Ac3Fe2O9 (P-3m1); r2SCAN+U; cell volume per atom: 12.9 A^3/atom
Rb₂PtI₄ (I4/mmm); r2SCAN+rVV10; principal component of the electric field gradient at the rubidium site: -0.98 ×10²¹ V/m²; Rb-site field-gradient asymmetry parameter: 0.00; abs(CQ) for Rb: 3.18 MHz; frequency of the uppermost Rb NQR line: 1.59 MHz; principal component of the electric field gradient at the iodine site: 58.1 ×10²¹ V/m²; I-site field-gradient asymmetry parameter: 0.16
elpasolite Cs₂NaScBr₆ (Fm3̄m); r2SCAN meta-GGA; r2SCAN band gap without spin-orbit coupling: 3.56 eV
ferroelectric lithium tantalate, calculated at 300 K; r2SCAN meta-GGA; 50% thermal conductivity accumulation frequency: 80 1/cm; 90% thermal conductivity accumulation frequency: 162 1/cm